Simulation summary

According to r²SCAN, hexagonal W₂Ni₃Si (P6₃/mmc) has a crystallographic density Dx of 13.17 g/cm³, a cohesive energy Ec of 6.06 eV/atom and a density of states at the Fermi energy of 0.66 per eV per atom.

At the r2SCAN+U level, a (010) slab of monoclinic CuNi₂(PO₄)₂ (P2₁/c) (O (out of PO₂) termination above PO (out of PO₂), Ni, O, O, Cu, O, O, Ni and PO₂) shows a surface energy of 1.69 J m-2.

According to r2SCAN+U, ZnNiGeO4 (P4122) has a B/G of 2.33, a longitudinal wave speed cL of 7.08 km s⁻¹, a shear sound velocity of 3.70 km s⁻¹, an average acoustic velocity of 4.14 km s⁻¹, a Debye temperature (ΘD) of 568 K and a minimum lattice thermal conductivity κ_min of 1.7 W/(m·K).

At the r2SCAN+U level, Egyptian blue (CaCuSi₄O₁₀) shows a shear elastic modulus of 42 GPa and a Young's modulus of elasticity of 111 GPa.

According to r²SCAN, rhombohedral Ba₂In₁₅Bi₂ (R3̄m) has an interband contribution to ε2 at 0.5 eV of 163, an interband contribution to ε2 at 0.75 eV of 106, an interband contribution to ε2 at 1 eV of 70, an interband contribution to ε2 at 1.25 eV of 53, an interband contribution to ε2 at 1.5 eV of 38 and an interband contribution to ε2 at 2 eV of 24.

At the r2SCAN+rVV10 level, cubic RbGeI₃(100) deposited on tetragonal BaHfN₂(001) shows a work of separation W_sep of 0.869 J m-2, a shortest nearest-neighbour distance across the interface of 1.81 Å and an interface dipole (ID) of 2.34 eV.

At the r²SCAN level, orthorhombic Sc₆CuGa₅ (Cmmm) shows a real dielectric function ε1(633 nm) of 1.2 and an ε2 at 633 nm of 26.

According to r²SCAN, antifluorite lithium selenide (Fm3̄m) has an elastic tensor component C11 of 70.6 GPa, an elastic tensor component C12 of 17.7 GPa and an elastic tensor component C44 of 30.0 GPa.